DFT results

r²SCAN predicts that RuMo2Se4 [P-1, No. 2] has an energy above the ground-state hull of 0.0 meV per atom, an atomisation energy per atom of 4.62 eV per atom and a density of 6.65 g/cc. r²SCAN+rVV10 gives MgInGaSe4 [I-4] an energy above the ground-state hull of 7 meV per atom, an atomisation energy per atom of 3.53 eV per atom and a density of 4.62 g/cc. r²SCAN predicts that K3AgHf3S8 [R-3m, No. 166] has an energy above the ground-state hull of 67 meV per atom, an atomisation energy per atom of 4.76 eV per atom, a density of 4.64 g/cc and an energy of formation including the spin-orbit interaction of -1.550 eV per atom. r²SCAN+rVV10 predicts that TlLaTeSe [R3m, No. 160] has an energy above the ground-state hull of 32 meV per atom, an atomisation energy per atom of 4.43 eV per atom, a density of 6.63 g/cc and an energy of formation including the spin-orbit interaction of -1.443 eV per atom. r²SCAN gives NaAl(CO3)(OH)2 [Imma, No. 74] an energy above the ground-state hull of 0.0 meV per atom, an atomisation energy per atom of 5.09 eV per atom and a density of 2.45 g/cc. Experimentally, it has a density of 2.4 g/cm³ (dawsonite). r²SCAN+U gives CaMnO(AsO4) [P2_12_12_1, No. 19] an energy above the ground-state hull of 24 meV per atom and a density of 4.17 g/cc. r²SCAN predicts that CdSeF6 [R-3, No. 148] has an energy above the ground-state hull of 121 meV per atom, an atomisation energy per atom of 3.05 eV per atom and a density of 4.37 g/cc. r²SCAN+U gives Ce2Zr2O7 [Fd-3m] an energy above the ground-state hull of 0.0 meV per atom and a density of 6.14 g/cc. In the lab, it shows a density of 6.18 g/cm³ (pyrochlore). r²SCAN+rVV10 gives C14H19NO2 [P2_1, No. 4] an energy above the ground-state hull of 138 meV per atom, an atomisation energy per atom of 4.71 eV per atom and a density of 1.35 g/cc. r²SCAN+U gives Mg6MnO8 [Fm-3m] an energy above the ground-state hull of 0.0 meV per atom and a density of 3.73 g/cc. r²SCAN+rVV10 gives Li2Ge3I8 [C2/m, No. 12] an energy above the ground-state hull of 16 meV per atom, an atomisation energy per atom of 2.70 eV per atom, a density of 4.81 g/cc and an energy of formation including the spin-orbit interaction of -0.604 eV per atom. r²SCAN predicts that Sr2LuNbO6 double perovskite has an energy above the ground-state hull of 0.0 meV per atom, an atomisation energy per atom of 6.54 eV per atom and a density of 6.50 g/cc.